Within DFT-r2SCAN, Ca3Y3Pt4 (space group Amm2) is found to have an absorption of a small sphere in water (400 to 700 nm) of 23 μm²/μm³ and an absorption of a small sphere in water (700 to 1350 nm) of 6.2 μm²/μm³.

Within HSE03, the orthorhombic La2NiGaSi2 (100) surface (space group Imm2) (6.2 Å thick) is found to have a work function of 3.65 eV.

amorphous Ge28As10Si10Se52 was studied in r2SCAN+rVV10 (remark: a learned potential made the glass; this method failed its lab check; its conductivities tend to be low), where its Allen-Feldman thermal conductivity (600 K) equals 0.162 W/(m K).

MgCoRh2N (space group P4/mmm) was studied in DFT-r2SCAN, where its colour CIELAB (L*) equals 80, its colour CIELAB (a*) equals 3, its colour CIELAB (b*) equals 7 and its colour CIELAB (C*) equals 7.

Within DFT-r2SCAN, the tetragonal Ba10CuB5N12 (110) surface (space group I-42m) (remark: may be polar) is found to have a surface energy of 0.67 J/m2.

Within DFT-HSE06, cubic LaO2 (space group Fm-3m) is found to have a density of states within about 0.2 eV of the Fermi level of 1.635 states/eV per atom and a mean Fermi velocity of 1.992 10⁵ m/s.

trigonal Ti2Fe4Al3 (space group P-3m1) was studied in r2SCAN + spin-orbit coupling, where its magnetic anisotropy constant equals -0.20 MJ/m³, its magnetic anisotropy energy equals -0.036 meV per magnetic atom and its spin magnetisation equals 0.10 T.

Within DFT-PBEsol, orthorhombic Ca2IrPdZn (space group Imm2) is found to have a density of states within about 0.2 eV of the Fermi level of 0.367 states/eV per atom.